GaIr3Sr2 in R-3m was studied in r2SCAN, where its unit-cell volume (hexagonal axes) equals 344.2 Å³ and its number of atoms in the cell equals 18.

Within r2SCAN+rVV10, KNbS2 in P63/mmc is found to have a unit-cell volume of 159.3 Å³ and a number of atoms in the cell of 8.

Within PET-MAD-S 1.6 (machine-learned potential), SiTe2 (silicon ditelluride) in I-42d is found to have a unit-cell volume (12 atoms) of 407.7 Å³.

CrDy2SbO7 in Imma was studied in PBE+U, where its unit-cell volume (44 atoms) equals 545.6 Å³.